[r2SCAN meta-GGA] ordered ScMnSi0.75Ge0.25 [Pm]: average nearest-neighbor distance around Mn (CN = 4) = 2.549 Å